DFT results

r2SCAN+U gives Zn3Mn3O8 (space group No. 12) a conventional cell volume (Z = 2) of 295.7 Å³.